DFT results

Task: estimate the r2SCAN+rVV10 result for orthorhombic La5Sn2Bi2 (Cmce, #64).
Answer: energy above hull 0.0 meV/atom, cohesive energy 4.76 eV/atom, states at Fermi level 0.68 per eV per atom, unenhanced Sommerfeld coefficient 14.40 mJ/(mol K²), density 7.36 g/cm³ and formation energy with spin-orbit coupling -1.072 eV/atom

Q: What does r2SCAN meta-GGA give for Ag5Ga2Al4 (C2/m)?
A: The energy above hull is 109 meV/atom, the cohesive energy is 3.06 eV/atom, the states at Fermi level is 0.30 per eV per atom, the unenhanced Sommerfeld coefficient is 7.7 mJ/(mol K²) and the density is 6.56 g/cm³.

Q: What does r2SCAN meta-GGA give for tetragonal HfZr2NbN (P4/mmm, #123)?
A: The energy above hull is 76 meV/atom, the cohesive energy is 6.55 eV/atom, the states at Fermi level is 0.56 per eV per atom, the unenhanced Sommerfeld coefficient is 6.65 mJ/(mol K²), the density is 8.63 g/cm³ and the formation energy with spin-orbit coupling is -0.761 eV/atom.

Task: estimate the r2SCAN meta-GGA result for monoclinic Sr2Zn2Al (C2/m, #12).
Answer: energy above hull 17 meV/atom, cohesive energy 2.27 eV/atom, states at Fermi level 0.56 per eV per atom, unenhanced Sommerfeld coefficient 6.55 mJ/(mol K²) and density 4.08 g/cm³

Task: estimate the r2SCAN meta-GGA result for tetragonal Ca5Mg4 (I4/mmm, #139).
Answer: energy above hull 77 meV/atom, cohesive energy 1.93 eV/atom, states at Fermi level 0.65 per eV per atom, unenhanced Sommerfeld coefficient 13.68 mJ/(mol K²) and density 1.70 g/cm³

Task: estimate the r2SCAN meta-GGA result for monoclinic La4Ni2In3 (P2/m, #10).
Answer: energy above hull 16 meV/atom, cohesive energy 4.12 eV/atom, states at Fermi level 0.75 per eV per atom, unenhanced Sommerfeld coefficient 15.93 mJ/(mol K²) and density 7.08 g/cm³

Task: estimate the r2SCAN meta-GGA result for monoclinic Ag3O (P2_1/m, #11).
Answer: energy above hull 49 meV/atom, cohesive energy 2.94 eV/atom, states at Fermi level 0.13 per eV per atom, unenhanced Sommerfeld coefficient 1.24 mJ/(mol K²) and density 9.36 g/cm³

Q: What does r2SCAN meta-GGA give for tetragonal LaCoCuGa2 (P4/nmm, #129)?
A: The energy above hull is 124 meV/atom, the cohesive energy is 4.01 eV/atom, the states at Fermi level is 0.47 per eV per atom, the unenhanced Sommerfeld coefficient is 5.60 mJ/(mol K²) and the density is 7.40 g/cm³.

Q: What does r2SCAN meta-GGA give for orthorhombic ordered BaGe1.5Si0.5 (Fmmm, #69)?
A: The energy above hull is 85 meV/atom, the cohesive energy is 3.90 eV/atom, the states at Fermi level is 0.37 per eV per atom, the unenhanced Sommerfeld coefficient is 2.61 mJ/(mol K²) and the density is 5.15 g/cm³.

Q: What does r2SCAN meta-GGA give for orthorhombic Sr3Ga2Ge2 (Immm, #71)?
A: The energy above hull is 0.0 meV/atom, the cohesive energy is 3.39 eV/atom, the states at Fermi level is 0.26 per eV per atom, the unenhanced Sommerfeld coefficient is 4.27 mJ/(mol K²) and the density is 4.73 g/cm³.

Task: estimate the r2SCAN meta-GGA result for orthorhombic Sc3Pt (Pnma, #62).
Answer: energy above hull 22 meV/atom, cohesive energy 5.20 eV/atom, states at Fermi level 1.11 per eV per atom, unenhanced Sommerfeld coefficient 10.48 mJ/(mol K²), density 6.29 g/cm³ and formation energy with spin-orbit coupling -0.765 eV/atom

Task: estimate the r2SCAN meta-GGA result for orthorhombic NiIr (Pnma, #62).
Answer: energy above hull 64 meV/atom, cohesive energy 5.85 eV/atom, states at Fermi level 1.17 per eV per atom, unenhanced Sommerfeld coefficient 5.50 mJ/(mol K²), density 16.73 g/cm³ and formation energy with spin-orbit coupling 0.026 eV/atom

Q: What does r2SCAN meta-GGA give for tetragonal HfFe2Si2 (I4/mmm, #139)?
A: The energy above hull is 40 meV/atom, the cohesive energy is 5.50 eV/atom, the states at Fermi level is 0.26 per eV per atom, the unenhanced Sommerfeld coefficient is 3.00 mJ/(mol K²), the density is 8.21 g/cm³ and the formation energy with spin-orbit coupling is -0.493 eV/atom.

Q: What does r2SCAN+rVV10 give for trigonal BiScS2 (P3m1, #156)?
A: The energy above hull is 77 meV/atom, the cohesive energy is 4.63 eV/atom, the states at Fermi level is 0.14 per eV per atom, the unenhanced Sommerfeld coefficient is 1.36 mJ/(mol K²), the density is 5.58 g/cm³ and the formation energy with spin-orbit coupling is -1.402 eV/atom.

Q: What does r2SCAN meta-GGA give for monoclinic Sc2RuSi2 (C2/m, #12)?
A: The energy above hull is 2 meV/atom, the cohesive energy is 5.67 eV/atom, the states at Fermi level is 0.55 per eV per atom, the unenhanced Sommerfeld coefficient is 6.55 mJ/(mol K²) and the density is 4.79 g/cm³.

Q: What does r2SCAN meta-GGA give for hexagonal BaYPd8B2 (P6/mmm, #191)?
A: The energy above hull is 29 meV/atom, the cohesive energy is 4.86 eV/atom, the states at Fermi level is 0.25 per eV per atom, the unenhanced Sommerfeld coefficient is 7.1 mJ/(mol K²) and the density is 9.17 g/cm³.

Q: What does r2SCAN meta-GGA give for hexagonal TiNiC (P-62m, #189)?
A: The energy above hull is 233 meV/atom, the cohesive energy is 6.07 eV/atom, the states at Fermi level is 0.23 per eV per atom, the unenhanced Sommerfeld coefficient is 1.59 mJ/(mol K²) and the density is 6.82 g/cm³.

Task: estimate the r2SCAN+rVV10 result for hexagonal PdIn6Bi2 (P-62m, #189).
Answer: energy above hull 72 meV/atom, cohesive energy 2.94 eV/atom, states at Fermi level 0.39 per eV per atom, unenhanced Sommerfeld coefficient 8.37 mJ/(mol K²), density 8.58 g/cm³ and formation energy with spin-orbit coupling -0.108 eV/atom

Task: estimate the r2SCAN meta-GGA result for monoclinic ordered AuIn0.75Ga0.25 (P2/c, #13).
Answer: energy above hull 49 meV/atom, cohesive energy 3.18 eV/atom, states at Fermi level 0.31 per eV per atom, unenhanced Sommerfeld coefficient 1.48 mJ/(mol K²), density 11.92 g/cm³ and formation energy with spin-orbit coupling -0.216 eV/atom

Task: estimate the r2SCAN meta-GGA result for orthorhombic ZrTi2Rh2In3 (Amm2, #38).
Answer: energy above hull 22 meV/atom, cohesive energy 4.72 eV/atom, states at Fermi level 0.37 per eV per atom, unenhanced Sommerfeld coefficient 6.96 mJ/(mol K²) and density 8.29 g/cm³

Task: estimate the r2SCAN meta-GGA result for Sc3MgC4 (Immm).
Answer: energy above hull 30 meV/atom, cohesive energy 5.99 eV/atom, states at Fermi level 0.24 per eV per atom, unenhanced Sommerfeld coefficient 4.48 mJ/(mol K²) and density 3.55 g/cm³

Q: What does r2SCAN+rVV10 give for Ba5LaS6 (C2/m)?
A: The energy above hull is 18 meV/atom, the cohesive energy is 5.25 eV/atom, the states at Fermi level is 0.23 per eV per atom, the unenhanced Sommerfeld coefficient is 6.5 mJ/(mol K²) and the density is 4.55 g/cm³.

Task: estimate the r2SCAN meta-GGA result for tetragonal SrIrIn5 (P4/mmm, #123).
Answer: energy above hull 28 meV/atom, cohesive energy 3.39 eV/atom, states at Fermi level 0.30 per eV per atom, unenhanced Sommerfeld coefficient 4.90 mJ/(mol K²), density 8.28 g/cm³ and formation energy with spin-orbit coupling -0.402 eV/atom

Q: What does r2SCAN meta-GGA give for tetragonal YScPd2 (P4/mmm, #123)?
A: The energy above hull is 29 meV/atom, the cohesive energy is 4.97 eV/atom, the states at Fermi level is 0.59 per eV per atom, the unenhanced Sommerfeld coefficient is 5.60 mJ/(mol K²) and the density is 7.34 g/cm³.